DFT results

formula & space group & system & method & remark & net magnetic moment [μB/atom] \\
\hline
trirutile magnesium bismuthate & - & - & r²SCANh & - & 0.0 \\
Ti$_3$Pd$_2$In$_3$ & Immm & - & DFT-r2SCAN & - & 0.0 \\
SrAl$_2$Si$_2$ & P$\bar{3}$m1 & - & DFT-r2SCAN & - & 0.0 \\
Rb$_3$NiO$_2$ & P4$_2$/mnm & ferromagnetic (001) sheets with alternating magnetization & PBEsol+U & - & 0.0 \\
SrCaGe & Pnma & - & DFT-r2SCAN & - & 0.0 \\
RbNp(PO$_4$)$_2$ & P$\bar{3}$ & - & DFT-r2SCAN & - & 0.2 \\
Hf2NbFe & P-3m1 & - & DFT-r2SCAN & the magnetic order is undecided & 0.4 \\
Tl2InMoF6 & Pmmn & - & r²SCAN+U & - & 0.3 \\
cubic Au2ScRuO6 & Pn-3, No. 201 & - & DFT-r2SCAN & - & 0.2 \\
Ba2Np3Se8 & C2/m & - & r²SCAN+rVV10 & - & 0.0 \\
CrS & C2/c & - & DFT-PBEsol & in its own antiferromagnetic order & 0.0 \\
Sc$_3$ZrN$_4$ & Cmmm & - & r²SCAN+rVV10 & - & 0.0 \\
CaCoAuGe$_2$ & F222 & - & HSE12s & - & 0.4 \\
LaSb$_3$S$_6$ & P2$_1$/m & - & r²SCAN+rVV10 & - & 0.0 \\
Ni$_2$AgCu$_5$ & C2/m & (010)-plane biaxial strain: +1% & DFT-r2SCAN & - & 0.1 \\
TlNpCl5 & C2/c & - & r²SCAN+rVV10 & - & 0.0 \\
V2S & P4/nmm & - & r²SCAN+rVV10 & - & 0.0 \\
VPt$_2$SSe$_5$ & P3m1 & - & mBEEF & - & 0.1 \\
NaBeSb & P4/nmm & - & DFT-r2SCAN & - & 0.0 \\
Ru$_3$CoNiAl$_5$(110) slab & P4mm & 4.2 Å thick film & DFT-PBEsol & - & 0.2 \\
CdZnTeS & R3m & - & r²SCAN+rVV10 & - & 0.0 \\
rhombohedral Y3ThH6 & R-3m, No. 166 & - & r²SCANh & - & 0.0 \\
MnNiGa4 & P4/mmm & on the lattice of MnNiSi4 & BEEF-vdW & - & 0.3 \\
FeRh$_5$Pt$_6$ & Immm & - & DFT-r2SCAN & - & 0.0 \\